Simulation summary

Task: estimate the strained cells' levels (r2SCAN, without spin-orbit coupling) result for wurtzite zinc telluride.
Answer: electron DP constant 7.3 eV

Task: estimate the strained cells' levels (r2SCAN, without spin-orbit coupling) result for rhombohedral Cu4TiSe4 (R3m, rhombohedral) (temperature: 300, bands: hse06, carriers: electrons, doping: 19).
Answer: electron DP constant 1.7 eV